Simulation summary

Q: What does r2SCAN+U give for Ba2MnGe2O7 [P-421m]?
A: The magnetic moment is 0.00 μB per formula unit.

Task: estimate the DFT-r2SCAN result for tetragonal lanthanum terbium nickel antimonide (LaTbNi4Sb4) [P4mm] (remark: 4f moments left out).
Answer: magnetic moment 0.00 μB per formula unit

Q: What does DFT-r2SCAN give for orthorhombic calcium tungsten boride (CaW2B6) [Immm]?
A: The magnetic moment is 0.00 μB per formula unit.

Q: What does mBEEF give for C15 TaCo2 [Fd-3m]?
A: The magnetic moment is 2.86 μB per formula unit.

Task: estimate the DFT-PBEsol result for AlZr2C MAX phase.
Answer: magnetic moment 0.00 μB per formula unit

Q: What does DFT-PBEsol give for tetragonal ScPrOS2 [P4/nmm] (remark: another spin order may be lower)?
A: The magnetic moment is 1.77 μB per formula unit.

Task: estimate the PW91 result for monoclinic Pt-Co-Pd compound PtCo2Pd5 [Pm] (remark: another spin order may be lower).
Answer: magnetic moment 5.77 μB per formula unit

Q: What does r2SCAN0 give for rhombohedral cesium potassium calcium fluoride (CsKCa2F6) [R32]?
A: The magnetic moment is 0.00 μB per formula unit.

Q: What does DFT-r2SCAN give for orthorhombic Mn4BeSe3Te2 [Imm2] (remark: not the ground state)?
A: The magnetic moment is 20.0 μB per formula unit.

Q: What does DFT-r2SCAN give for trigonal thallium bismuth oxide (TlBi2O6) [P-31m]?
A: The magnetic moment is 0.00 μB per formula unit.

Task: estimate the DFT-r2SCAN result for Pt2CuGe3 [P-4m2].
Answer: magnetic moment 0.00 μB per formula unit

Q: What does DFT-r2SCAN give for ZrHg3SnTe [P4/nmm]?
A: The magnetic moment is 0.00 μB per formula unit.

Q: What does r2SCAN+rVV10 give for monoclinic GeIr2Se2S [Pc]?
A: The magnetic moment is 0.00 μB per formula unit.

Task: estimate the r2SCAN+rVV10 result for 1T-tin diselenide [P-3m1].
Answer: magnetic moment 0.00 μB per formula unit

Task: estimate the r2SCANh result for cubic indium protactinium oxide (InPaO3) [Pm-3m].
Answer: magnetic moment 0.00 μB per formula unit

Task: estimate the DFT-r2SCAN result for rhombohedral barium hexafluorosilicate [R-3].
Answer: magnetic moment 0.00 μB per formula unit

Q: What does DFT-r2SCAN give for tetragonal protactinium molybdenum oxide (Pa2MoO6) [I4/mmm]?
A: The magnetic moment is 0.00 μB per formula unit.

Task: estimate the r2SCAN+rVV10 result for tetragonal potassium mercury chloride (KHgCl) [P4/nmm].
Answer: magnetic moment 0.00 μB per formula unit

Q: What does DFT-r2SCAN give for trigonal Hf2CH2 [P-3m1]?
A: The magnetic moment is 0.00 μB per formula unit.

Q: What does revPBE give for RhCo3 [Cmmm] (remark: another spin order may be lower)?
A: The magnetic moment is 5.88 μB per formula unit.

Task: estimate the r2SCAN+SOC result for alpha-VSr2O4 [I4/mmm] (remark: other calculations of this phase find no net moment).
Answer: magnetic moment 1.00 μB per formula unit

Q: What does r2SCAN+rVV10 give for orthorhombic selenium dioxide [Ibam]?
A: The magnetic moment is 0.00 μB per formula unit.

Task: estimate the DFT-r2SCAN result for beta-strontium bromide [Fm-3m].
Answer: magnetic moment 0.00 μB per formula unit

Task: estimate the DFT-r2SCAN result for tetragonal K2N3I [P4/mbm].
Answer: magnetic moment 0.00 μB per formula unit